DFT results

1. Cu$_2$BaSi$_3$ [Cmcm, #63]: DFT-r2SCAN ħω_p 3.63 eV, r.m.s. Fermi speed 5.20 ×10⁵ m/s, ρλ 21.3 ×10⁻¹⁶ Ω m², plasma frequency along the direction where it is lowest 2.82 eV, ω$_p$,max 4.07 eV, ρ × λ (best axis) 16.6 ×10⁻¹⁶ Ω m²
2. Cu$_3$Ca$_4$Ge [Pmm2, #25]: DFT-r2SCAN ħω_p 3.23 eV, r.m.s. Fermi speed 4.40 ×10⁵ m/s, ρλ 22.8 ×10⁻¹⁶ Ω m², plasma frequency along the direction where it is lowest 2.06 eV, ω$_p$,max 3.93 eV, ρ × λ (best axis) 16.2 ×10⁻¹⁶ Ω m²
3. Y2Ir3AuGa4 [P-4m2]: DFT-r2SCAN ħω_p 4.12 eV, r.m.s. Fermi speed 4.99 ×10⁵ m/s, ρλ 15.2 ×10⁻¹⁶ Ω m², plasma frequency along the direction where it is lowest 2.94 eV, ω$_p$,max 4.60 eV, ρ × λ (best axis) 12.4 ×10⁻¹⁶ Ω m²
4. Sn$_8$In$_3$Ba$_3$ [Immm, #71]: DFT-r2SCAN ħω_p 3.77 eV, r.m.s. Fermi speed 6.71 ×10⁵ m/s, ρλ 25.4 ×10⁻¹⁶ Ω m², plasma frequency along the direction where it is lowest 2.92 eV, ω$_p$,max 4.41 eV, ρ × λ (best axis) 19.4 ×10⁻¹⁶ Ω m²
5. LaAg8Se6 [R-3]: DFT-r2SCAN ħω_p 1.63 eV, r.m.s. Fermi speed 2.27 ×10⁵ m/s, ρλ 44.2 ×10⁻¹⁶ Ω m², plasma frequency along the direction where it is lowest 1.62 eV, ω$_p$,max 1.63 eV, ρ × λ (best axis) 43.7 ×10⁻¹⁶ Ω m²
6. NbTa$_2$ [I4/mmm, #139]: DFT-r2SCAN ħω_p 8.13 eV, r.m.s. Fermi speed 5.97 ×10⁵ m/s, ρλ 4.69 ×10⁻¹⁶ Ω m², plasma frequency along the direction where it is lowest 7.40 eV, ω$_p$,max 8.48 eV, ρ × λ (best axis) 4.28 ×10⁻¹⁶ Ω m²
7. Zn$_3$RhY$_2$ [Cm, #8]: DFT-r2SCAN ħω_p 3.54 eV, r.m.s. Fermi speed 3.84 ×10⁵ m/s, ρλ 17.4 ×10⁻¹⁶ Ω m², plasma frequency along the direction where it is lowest 2.63 eV, ω$_p$,max 4.70 eV, ρ × λ (best axis) 11.4 ×10⁻¹⁶ Ω m²
8. Al$_4$PtPd$_3$Y$_2$ [P-4m2, #115]: DFT-r2SCAN ħω_p 4.94 eV, r.m.s. Fermi speed 5.19 ×10⁵ m/s, ρλ 11.2 ×10⁻¹⁶ Ω m², plasma frequency along the direction where it is lowest 3.98 eV, ω$_p$,max 5.36 eV, ρ × λ (best axis) 9.34 ×10⁻¹⁶ Ω m²
9. ScHf2ZrAs4 [P2/m]: DFT-r2SCAN ħω_p 4.99 eV, r.m.s. Fermi speed 6.77 ×10⁵ m/s, ρλ 14.2 ×10⁻¹⁶ Ω m², plasma frequency along the direction where it is lowest 4.80 eV, ω$_p$,max 5.11 eV, ρ × λ (best axis) 13.7 ×10⁻¹⁶ Ω m²
10. BaSr2RhIn [P4/mmm]: DFT-r2SCAN ħω_p 3.00 eV, r.m.s. Fermi speed 4.48 ×10⁵ m/s, ρλ 26.3 ×10⁻¹⁶ Ω m², plasma frequency along the direction where it is lowest 2.51 eV, ω$_p$,max 3.81 eV, ρ × λ (best axis) 16.6 ×10⁻¹⁶ Ω m²
11. Au$_2$EuSi$_2$ [I4/mmm, #139]: DFT-r2SCAN ħω_p 4.28 eV, r.m.s. Fermi speed 5.32 ×10⁵ m/s, ρλ 15.3 ×10⁻¹⁶ Ω m², plasma frequency along the direction where it is lowest 4.23 eV, ω$_p$,max 4.36 eV, ρ × λ (best axis) 13.7 ×10⁻¹⁶ Ω m²
12. Pd$_2$Ni$_2$Ti$_2$ZrAs$_4$ [Pm, #6]: DFT-r2SCAN ħω_p 1.08 eV, r.m.s. Fermi speed 1.77 ×10⁵ m/s, ρλ 82.1 ×10⁻¹⁶ Ω m², plasma frequency along the direction where it is lowest 0.89 eV, ω$_p$,max 1.19 eV, ρ × λ (best axis) 69.6 ×10⁻¹⁶ Ω m²